non-crystalline Si-Mg-Al-O (cation ratio Si:Mg:Al = 56:32:12) was studied in r²SCAN+rVV10 (remark: a learned potential made the glass), where its material density equals 2.69 g/cm^3.